Computed values

crystal  space group  system  method  remark  result  experimental value
rock-salt RbCl  Fm-3m  at 0.5 GPa  GW (G0W0 from LDA)  -  calculated smallest direct gap 7.910 eV  RbCl (rocksalt, Fm-3m) at ambient pressure: band gap = 8.2 eV (80 K, direct, Γ15(3/2)-Γ1 interband threshold, optical absorption)
ScRh₂Al  Fm3̄m, no. 225  -  r2SCAN  -  calculated band gap 0.0 eV  -
AlOCl  Pmmn  -  r²SCAN+D4  -  lowest optical vibration 125 cm⁻¹; highest vibration at Γ, with the longitudinal shift 818 cm⁻¹; total width of the hyperbolic ranges 462 cm⁻¹; lowest polar vibration 169 cm⁻¹  -
titanium monoxide  P6₃/mmc, no. 194  -  PET-OMAD-S (machine-learned potential)  without LO-TO splitting  top optical phonon 484 cm-1  -
Au₃NbTe₄  P6₃/mmc, no. 194  -  r2SCAN  -  density 9.85 g/cm³; energy above competing phases 243 meV/atom; cohesive energy 3.28 eV/atom; states at Fermi level 0.45 per eV per atom  -
CSi₅  I4̄m2, no. 119  -  PBEsol  -  energy of formation 0.2 eV/atom  -
ScAl2Te4  R-3m  -  r²SCAN+rVV10  -  largest atomic moment 0.05 μB; magnetisation 0.01 T; size of the spin polarisation at Fermi level 10 %  -
MgFeRhS₄  Imma, no. 74  -  r2SCAN  -  calculated least direct gap 0.59 eV  -
Bi2NpO6Cl  P-3  no spin  r²SCAN+rVV10  -  density 7.00 g/cm³; cohesive energy 4.64 eV/atom  -
TaVH₄  R3̄m, no. 166  -  r2SCAN  -  net moment 0.0 μB/atom  -
MoSSe  P6₃mc, no. 186  two-dimensional crystal, 1L  PBE+D3(BJ)  -  cleavage energy 0.6 J/m2  -
β-Mn-type Mo₃Al₂C  -  -  r2SCAN  -  volume 13 Å³/atom  -
scandium aluminate  R32, no. 155  -  optB88-vdW  doubtful  hole mass (harmonic mean over directions) 1.832 m_e  -
CrBeB₄  F4̄3m, no. 216  -  PBE  -  density 4.36 g/cm³; cohesive energy 5.44 eV/atom  -
Na₂W₂Mo₂O₁₃  Fmm2, no. 42  -  r2SCAN  -  calculated least direct gap 2.77 eV  -
SiNBr  Pca2₁, no. 29  -  r²SCAN+rVV10  -  density 3.60 g/cm³; energy above competing phases 6 meV/atom; cohesive energy 4.85 eV/atom  -
TlPbSeF  R3m, no. 160  -  r²SCAN with spin-orbit coupling  -  spin splitting at the valence edge in r2SCAN 68 meV; Rashba coefficient of the valence edge in r2SCAN 1.00 eV Å; share of the valence edge's spins on one axis in r2SCAN 50 %; spin splitting at the conduction edge in r2SCAN 5 meV; Rashba coefficient of the conduction edge in r2SCAN 0.26 eV Å  -
westerveldite (iron arsenide)  -  -  r2SCAN  -  lead of parallel spins with both orders on one structure -172.8 meV per magnetic atom; change of the lead of parallel spins for each 1% more volume 1.05 meV per magnetic atom; size of the moments with parallel spins over that in the opposed order 0.98  -
KNaWO₂F₄  P4/nmm, no. 129  -  r2SCAN  -  calculated band gap 2.7 eV  -
Cr3Si-type Ti₃Hg  -  -  PET-OMAD-S (machine-learned potential)  -  longitudinal speed of sound in a polycrystal 5.095 km/s; transverse speed of sound in a polycrystal 2.929 km/s; elastic Debye temperature 378.5 K  -
MnCo₂RhP₂  Pmn2₁, no. 31  -  PBE  -  density 8.00 g/cm³; energy above competing phases 28 meV/atom; cohesive energy 5.06 eV/atom; states at Fermi level 0.58 per eV per atom  -
VCoCuAl4  P4/mmm  -  r2SCAN  -  bulk modulus 134 GPa  -
K₃Au₃P₂  R3̄m, no. 166  -  r2SCAN  -  energy of formation -0.6 eV/atom  -
Na2S2O7  C2  -  PBE  -  density 2.39 g/cm³; energy above competing phases 24 meV/atom; cohesive energy 4.32 eV/atom  Na2S2O7 (P-1): density = 2.658 g/cm³